Within r2SCAN+U, MnCr2F8 [I-42m, no. 121] is found to have a magnetization M of 1.00 μB per atom.